{"formula": "MgCaBaAsP", "sg": "Cmc21, orthorhombic", "case": "magnesium-site lithium", "xc": "HSE06", "(0/−) acceptor level above the valence band [eV]": 0.02, "(0/−) acceptor level below the conduction band [eV]": 1.29}